First-principles data

Crystal	Space group	Theory	Density of electronic states at εF [per eV per atom]
Ca3LaNi2	C2/m, monoclinic	r²SCAN+rVV10	0.82
NiS2	R-3m, rhombohedral	r²SCAN+rVV10	0.23
Ti2Mn3Sb2	R3m, rhombohedral	DFT (r2SCAN)	0.56
MgSnTe2	R-3m	r²SCAN+rVV10	0.023
La2Pd3InSi4	P-4m2, tetragonal	DFT (r2SCAN)	0.34
Sc6NbAl5	Immm, orthorhombic	DFT (r2SCAN)	0.58
Ba2Au5Ga5	Amm2, orthorhombic	DFT (r2SCAN)	0.27
Mn3Co2RhAs3	Amm2, orthorhombic	DFT (r2SCAN)	0.36